{"formula": "Ti3FeCu2Al3", "sg": "P-62m", "xc": "DFT-r2SCAN", "plasma energy ħω_p [eV]": 2.78, "√⟨v_F²⟩ [×10⁵ m/s]": 2.79, "resistivity–mean free path product (ρλ) [×10⁻¹⁶ Ω m²]": 19.4, "ω_p,min [eV]": 2.49, "ω_p,max [eV]": 3.30, "resistivity × MFP along the best axis [×10⁻¹⁶ Ω m²]": 15.7}
{"formula": "CaScInCl6", "sg": "P-31c", "xc": "r2SCAN+rVV10", "enthalpy of formation [eV per atom]": -2.3}
{"formula": "LiYPdGe", "sg": "F-43m", "xc": "DFT-PBEsol", "bulk elastic modulus [GPa]": 98}
{"formula": "Dy3Hg5Tl", "sg": "P63/mcm", "xc": "DFT-r2SCAN", "remark": "4f levels left out", "theoretical energy gap [eV]": 0.0}
{"formula": "Sc2TiInC", "sg": "P4/mmm", "xc": "DFT-r2SCAN", "unscreened plasma energy of the conduction electrons [eV]": 2.43, "first (lowest) plasmon energy [eV]": 7.88, "percentage of solar radiation absorbed by an opaque slab [%]": 53, "luminous transmittance of a 10 nm thick film [%]": 19, "average imaginary part of the interband relative permittivity (800–2500 nm)": 11}
{"formula": "β-gallia", "case": "Be_{Ga}–V_{Ga} complex", "xc": "DFT-HSE06", "remark": "Be_Ga–v_Ga(+1) can rearrange into a lower defect; a lower state of Be_Ga–v_Ga(+1) may be missing; Be_Ga–v_Ga(0) can rearrange into a lower defect; Be_Ga–v_Ga can rearrange into a lower defect", "(+1/0) CTL above the VBM [eV]": 1.63, "(+1/0) CTL below the CBM [eV]": 2.56}
{"formula": "La8As3Te4Se", "sg": "R-3m", "xc": "r2SCAN+rVV10", "centroid of the occupied As 4p PDOS (E_F = 0) [eV]": -2.69, "n(Te 5s) per atom summed over filled states": 1.6, "centroid of the occupied Te 5s PDOS (E_F = 0) [eV]": -11.97, "n(Te 5p) per atom summed over filled states": 4.4, "centroid of the occupied Te 5p PDOS (E_F = 0) [eV]": -3.67, "n(Se 4p) per atom summed over filled states": 4.5}
{"formula": "K2BaPb2Te4", "sg": "C2/m", "xc": "DFT-PBEsol", "enthalpy of formation [eV per atom]": -0.8}
{"formula": "La2NiMnO6", "sg": "P21/c", "xc": "r2SCAN+U and HSE06", "largest ω_LO among the polar modes [1/cm]": 685}
{"formula": "Dy3InC", "sg": "Pm-3m", "xc": "DFT-r2SCAN", "ε′(633 nm)": 11, "imaginary dielectric function ε_2(633 nm)": 16}
{"formula": "SrLaAl3O7", "sg": "Cmm2", "xc": "DFT-r2SCAN", "convex hull distance ΔE_hull [meV/atom]": 2, "cohesive energy [eV per atom]": 6.48, "mass per unit volume [g/cm³]": 4.27}
{"formula": "SrPb2OsO6", "sg": "P21/c", "xc": "DFT-r2SCAN", "theoretical band gap in the semiconducting spin channel [eV]": 1.39}
{"formula": "Na2MgCl4", "sg": "Pbam", "xc": "DFT-r2SCAN", "root-mean-square displacement of sodium atoms along a at 298 K [Å]": 0.145, "root-mean-square displacement of sodium atoms along b at 298 K [Å]": 0.197, "u_rms of Na along c at 298 K [Å]": 0.138, "root-mean-square displacement of magnesium atoms along a at 298 K [Å]": 0.127, "root-mean-square displacement of magnesium atoms along b at 298 K [Å]": 0.119, "u_rms of Mg along c at 298 K [Å]": 0.118}
{"formula": "FeIr2Ga3", "sg": "P4/mmm", "xc": "DFT-r2SCAN", "elastic stiffness constant C33 [GPa]": 375.5, "elastic stiffness constant C44 [GPa]": 104.8, "polycrystalline Poisson's ratio ν (Hill average)": 0.303, "v_L (polycrystal) [km s⁻¹]": 5.219, "S-wave velocity of the polycrystalline material [km s⁻¹]": 2.774, "Debye temperature from elastic constants [K]": 391.9}
{"formula": "PtCoGeSi", "sg": "P4mm", "case": "in the PtTiGeSi lattice", "xc": "DFT-r2SCAN", "⟨d_NN⟩ [Å]": 2.490, "average distance from the Co site to its 10 nearest neighbors [Å]": 2.748}
{"formula": "Co3GeSe5", "sg": "P2/m", "xc": "DFT-r2SCAN", "V/N [Å³/atom]": 17}